SrZn13 (space group Fm-3c) / r²SCAN / unscreened plasma energy of the conduction electrons 3.64 eV / energy of the lowest plasmon mode 11.64 eV / LSPR quality factor −ε′/ε″ (λ = 633 nm) 0.19 / percentage of solar radiation absorbed by an opaque slab 32 % / visible transmittance T_vis at a film thickness of 10 nm 10 % / mean interband ε″ (800–2500 nm) 54
AgIn3Mg12 (space group P4/mmm) / r²SCAN / unscreened plasma energy of the conduction electrons 6.49 eV / lowest of the three principal unscreened plasma energies 5.69 eV / energy of the lowest plasmon mode 11.16 eV / LSPR quality factor −ε′/ε″ (λ = 633 nm) 2.1 / percentage of solar radiation absorbed by an opaque slab 15 % / visible transmittance T_vis at a film thickness of 10 nm 22 %
BaPt2Sc2 (space group I4/mmm) / r²SCAN / unscreened plasma energy of the conduction electrons 2.79 eV / lowest of the three principal unscreened plasma energies 2.34 eV / energy of the lowest plasmon mode 9.18 eV / LSPR quality factor −ε′/ε″ (λ = 633 nm) 0.43 / percentage of solar radiation absorbed by an opaque slab 47 % / visible transmittance T_vis at a film thickness of 10 nm 42 %
LaZn13 (space group Fm-3c) / r²SCAN / unscreened plasma energy of the conduction electrons 4.34 eV / energy of the lowest plasmon mode 12.48 eV / LSPR quality factor −ε′/ε″ (λ = 633 nm) 0.04 / percentage of solar radiation absorbed by an opaque slab 34 % / visible transmittance T_vis at a film thickness of 10 nm 10 % / mean interband ε″ (800–2500 nm) 38
CaLa2Rh2 (space group P4/mbm) / r²SCAN / unscreened plasma energy of the conduction electrons 2.25 eV / lowest of the three principal unscreened plasma energies 2.15 eV / energy of the lowest plasmon mode 10.22 eV / LSPR quality factor −ε′/ε″ (λ = 633 nm) 0.02 / percentage of solar radiation absorbed by an opaque slab 43 % / visible transmittance T_vis at a film thickness of 10 nm 22 %
AsGeV6 (space group Pm-3) / r²SCAN / unscreened plasma energy of the conduction electrons 3.21 eV / energy of the lowest plasmon mode 21.18 eV / percentage of solar radiation absorbed by an opaque slab 38 % / visible transmittance T_vis at a film thickness of 10 nm 14 % / mean interband ε″ (800–2500 nm) 45
PPt3Y2 (space group Fmmm) / r²SCAN / unscreened plasma energy of the conduction electrons 2.28 eV / lowest of the three principal unscreened plasma energies 1.80 eV / energy of the lowest plasmon mode 14.22 eV / LSPR quality factor −ε′/ε″ (λ = 633 nm) 0.16 / percentage of solar radiation absorbed by an opaque slab 43 % / visible transmittance T_vis at a film thickness of 10 nm 28 %
Ga2Li4PdRu (space group P-4m2) / r²SCAN / unscreened plasma energy of the conduction electrons 5.01 eV / lowest of the three principal unscreened plasma energies 4.58 eV / energy of the lowest plasmon mode 13.83 eV / LSPR quality factor −ε′/ε″ (λ = 633 nm) 0.72 / percentage of solar radiation absorbed by an opaque slab 31 % / visible transmittance T_vis at a film thickness of 10 nm 30 %
Al4PdY5 (space group P4/mmm) / r²SCAN / unscreened plasma energy of the conduction electrons 3.17 eV / lowest of the three principal unscreened plasma energies 2.16 eV / energy of the lowest plasmon mode 13.09 eV / LSPR quality factor −ε′/ε″ (λ = 633 nm) 0.07 / percentage of solar radiation absorbed by an opaque slab 42 % / visible transmittance T_vis at a film thickness of 10 nm 19 %
La3ScZn4 (space group P4/mmm) / r²SCAN / unscreened plasma energy of the conduction electrons 3.32 eV / lowest of the three principal unscreened plasma energies 1.90 eV / energy of the lowest plasmon mode 12.00 eV / LSPR quality factor −ε′/ε″ (λ = 633 nm) 0.35 / percentage of solar radiation absorbed by an opaque slab 36 % / visible transmittance T_vis at a film thickness of 10 nm 24 %
Co3FeHf4 (space group I4/mmm) / r²SCAN / unscreened plasma energy of the conduction electrons 4.24 eV / lowest of the three principal unscreened plasma energies 4.14 eV / energy of the lowest plasmon mode 18.37 eV / percentage of solar radiation absorbed by an opaque slab 50 % / visible transmittance T_vis at a film thickness of 10 nm 25 % / hyperbolic window width 0.00 eV
AuSiY (space group P-6m2) / r²SCAN / unscreened plasma energy of the conduction electrons 4.56 eV / lowest of the three principal unscreened plasma energies 4.42 eV / energy of the lowest plasmon mode 14.17 eV / LSPR quality factor −ε′/ε″ (λ = 633 nm) 0.54 / percentage of solar radiation absorbed by an opaque slab 49 % / visible transmittance T_vis at a film thickness of 10 nm 52 %